Formula  Space group  Method  Result
Lu2FeCo3  P4332  DFT (r2SCAN)  volume of the conventional unit cell 359.5 Å³; number of formula units Z 4
Ca2TiPbO6  Fm-3m, cubic  MACE-MPA-0 (machine-learned potential)  cell volume (Z = 4) 540.6 Å³
Na2SbAsTe4  P2/m, monoclinic  r2SCAN+rVV10  cell volume (Z = 1) 237.6 Å³
NaAgC2  P-6m2  r2SCAN+D3(BJ)-ATM+SOC  unit cell volume (4 atoms) 85.32 Å³; volume per atom 21.33 Å³
TaMoCo4  F-43m, cubic  DFT (PBEsol)  conventional cell volume 287.0 Å³; number of formula units Z 4; volume per atom 11.96 Å³
ZrTaPt  P4/nmm, tetragonal  PET-OMat-S (machine-learned potential)  conventional cell volume 114.9 Å³; number of formula units Z 2
B2NAs  R3m  GFN1-xTB (tight binding)  unit cell volume (hexagonal axes, Z = 3) 116.7 Å³
MnS2  P-3m1, trigonal  r2SCAN+rVV10  volume of the unit cell (3 atoms) 54.97 Å³; volume per atom 18.32 Å³
ScCo7Ga16  C2/m  DFT (r2SCAN)  cell volume V 741.1 Å³; number of formula units Z 2
ε-Ti2N  P4_2/mnm, tetragonal  PET-MAD-S 1.6 (machine-learned potential)  volume of the unit cell (6 atoms) 73.75 Å³; volume per atom 12.29 Å³
Sr2CuO2I  R-3m  DFT (r2SCAN)  cell volume (hexagonal axes) 433.1 Å³; number of formula units Z 3; volume per atom 24.06 Å³
In2BiTe  R-3m  r2SCAN+rVV10  cell volume (hexagonal axes, Z = 3) 357.2 Å³; volume per atom 29.77 Å³
TaNi  P4/nmm  DFT-LDA  unit-cell volume 54.80 Å³; number of formula units Z 2
Li3Th2AgSi4  C222, orthorhombic  DFT (r2SCAN)  unit cell volume (20 atoms) 372.0 Å³
Ru2Al3  I4/mmm, tetragonal  DFT (PBEsol)  unit cell volume (10 atoms) 134.6 Å³
Zr3ON  R-3, rhombohedral  SevenNet-l3i5 (machine-learned potential)  unit cell volume (hexagonal axes) 430.4 Å³; number of atoms in the cell 30